Calculated properties

formula  symmetry  system  method  isomeric shift of ruthenium referred to Ru metal [mm/s]  Ru quadrupole coupling constant [mm/s]  ruthenium electric field gradient (V$_{zz}$) [×10²¹ V/m²]  asymmetry parameter of the electric field gradient at Ru
ruthenium boride RuB  I4$_{1}$md  99Ru Mössbauer effect  r2SCAN meta-GGA  -0.21  -0.28  -3.65  0.91
GdY$_{2}$Mg$_{3}$Ru$_{2}$Pt  Amm2  99Ru Mössbauer effect  r2SCAN meta-GGA  0.10  0.22  2.87  0.30
cesium ruthenium oxide Cs$_{3}$RuO$_{3}$  Cmcm  99Ru Mössbauer effect  r2SCAN+rVV10  0.22  -1.49  -19.2  0.41